| Crystal | Space group | Case | Theory | Energy of cleavage [J m⁻²] |
|---|---|---|---|---|
| NbO2 | P63/mmc | sheet, 2 layers | PBE+D3(BJ) | 0.50 |
| ScNbSe$_4$ | P2/m | 2D form, thickness 1 layer | PBE+D3(BJ) | 0.53 |
| CdBrI | P3m1 | sheet, 2 layers | PBE+D3(BJ) | 0.23 |
| MnBi$_2$Se$_2$Te$_2$ | R$\bar{3}$m | 2D form, thickness 1 layer | MACE-MPA-0+D3(BJ) (machine-learned potential) | 0.49 |